{"compound": "Pt2Ga3", "space_group": "P-3m1, trigonal", "method": "AM05", "unit cell volume (Z = 1) [Å³]": 81.98, "volume per atom [Å³]": 16.40}
{"compound": "PtSnS", "space_group": "P213, cubic", "method": "hybrid DFT (HSE06)", "conventional cell volume (12 atoms) [Å³]": 230.3}
{"compound": "Be3ZnO4", "space_group": "Amm2, orthorhombic", "method": "PET-OMAD-S+D3(BJ) (machine-learned potential)", "volume of the unit cell (Z = 2) [Å³]": 132.0}
{"compound": "K5PS", "space_group": "P4/mmm, tetragonal", "method": "PET-OMat-S (machine-learned potential)", "cell volume V (7 atoms) [Å³]": 232.7}
{"compound": "Ca2LaRuO6", "space_group": "R-3, rhombohedral", "method": "DFT (PBE)", "volume of the unit cell (hexagonal axes, Z = 3) [Å³]": 429.9}
{"compound": "Zr5Si3B", "space_group": "P63/mcm, hexagonal", "method": "DFT (r2SCAN)", "cell volume [Å³]": 315.7, "number of formula units Z": 2}
{"compound": "Ti6As", "space_group": "P-31m, trigonal", "method": "MS0", "cell volume V (Z = 1) [Å³]": 129.9}
{"compound": "Sr5Ca", "space_group": "P4/mmm, tetragonal", "method": "WC", "volume of the conventional unit cell (Z = 1) [Å³]": 284.6}
{"compound": "Hg2Zn3S2Se3", "space_group": "R3m", "method": "AM05", "unit cell volume (hexagonal axes) [Å³]": 733.6, "number of formula units Z": 3, "volume per atom [Å³]": 24.45}
{"compound": "L10 PdAu", "space_group": "P4/mmm", "method": "EAM (force field)", "volume of the unit cell [Å³]": 31.66, "number of formula units Z": 1, "volume per atom [Å³]": 15.83}
{"compound": "RbLuIn2I6", "space_group": "R3, rhombohedral", "method": "hybrid DFT (HSE06)", "conventional cell volume (hexagonal axes) [Å³]": 1466, "number of atoms in the cell": 30}
{"compound": "WNiP2", "space_group": "P63/mmc, hexagonal", "method": "DFT (r2SCAN)", "conventional cell volume [Å³]": 107.4, "number of atoms in the cell": 8}
{"compound": "In4AlPAs4", "space_group": "Imm2, orthorhombic", "method": "DFT (r2SCAN)", "conventional cell volume [Å³]": 533.2, "number of atoms in the cell": 20}
{"compound": "Pb2C", "space_group": "I-4m2, tetragonal", "method": "MS2", "unit cell volume [Å³]": 296.9, "number of formula units Z": 4, "volume per atom [Å³]": 24.74}
{"compound": "Ba2CaAl2As4", "space_group": "C2/m, monoclinic", "method": "PET-OMAD-S (machine-learned potential)", "volume of the conventional unit cell [Å³]": 471.2, "number of formula units Z": 2}
{"compound": "IrSi", "space_group": "P21/c, monoclinic", "method": "hybrid DFT (HSE06)", "unit cell volume (Z = 4) [Å³]": 108.7}
{"compound": "Na3EuBi2S6", "space_group": "C2/m, monoclinic", "method": "DFT (r2SCAN)", "cell volume (Z = 2) [Å³]": 572.9}
{"compound": "C40 TaSi2", "method": "PET-MAD (a learned potential that was trained on r²SCAN), at its own relaxed structure and not DFT's", "unit cell volume [Å³]": 128.1, "number of formula units Z": 3}
{"compound": "Ca5MgFe4(CO2)2(CO3)12", "space_group": "P-1, triclinic", "method": "r²SCAN+U", "unit-cell volume [Å³]": 752.0, "number of formula units Z": 1}
{"compound": "Rb3NaMo2O8", "space_group": "P-3m1, trigonal", "method": "DFT (r2SCAN)", "cell volume V [Å³]": 256.6, "number of formula units Z": 1}
{"compound": "Cs2GeCl5Br", "space_group": "I4mm", "method": "PET-OMat-S (machine-learned potential)", "unit-cell volume [Å³]": 611.2, "number of atoms in the cell": 18, "volume per atom [Å³]": 33.95}
{"compound": "NiAs-type CrSb", "method": "DFT (PBEsol)", "volume of the unit cell [Å³]": 77.26, "number of atoms in the cell": 4, "volume per atom [Å³]": 19.31}
{"compound": "CaF2", "space_group": "Pnma", "method": "DFT (r2SCAN)", "volume of the unit cell [Å³]": 148.0, "number of atoms in the cell": 12}
{"compound": "CdGa18P18S", "space_group": "R3, rhombohedral", "method": "r²SCANh", "unit cell volume (hexagonal axes) [Å³]": 2326, "number of formula units Z": 3, "volume per atom [Å³]": 20.40}
{"compound": "LiTiIr2", "space_group": "Fm-3m, cubic", "method": "PET-OMAD-S (machine-learned potential)", "unit cell volume (Z = 4) [Å³]": 211.2}
{"compound": "Si4GeC3", "space_group": "P-43m, cubic", "method": "DFT (PBEsol)", "cell volume V (Z = 1) [Å³]": 102.1}
{"compound": "Mn2F5", "space_group": "C2/c, monoclinic", "method": "DFT (r2SCAN)", "unit cell volume (28 atoms) [Å³]": 368.8}
{"compound": "Ag3Tl2BiO6", "space_group": "C2/m, monoclinic", "method": "hybrid DFT (HSE06)", "volume of the conventional unit cell (Z = 2) [Å³]": 405.9}
{"compound": "GaAl2P3", "space_group": "Imm2", "method": "DFT (r2SCAN)", "unit-cell volume [Å³]": 245.0, "number of atoms in the cell": 12, "volume per atom [Å³]": 20.42}
{"compound": "Ag2CO3", "space_group": "P63/mmc", "method": "MACE-MPA-0+D3(BJ) (machine-learned potential)", "cell volume V [Å³]": 169.5, "number of formula units Z": 2, "volume per atom [Å³]": 14.12}
{"compound": "Rb4La3YS8", "space_group": "R-3m", "method": "r²SCAN+rVV10", "unit cell volume (hexagonal axes) [Å³]": 1417, "number of formula units Z": 3}
{"compound": "TaNbMo8", "space_group": "P4/m", "method": "DFT (r2SCAN)", "unit cell volume (10 atoms) [Å³]": 161.0, "volume per atom [Å³]": 16.10}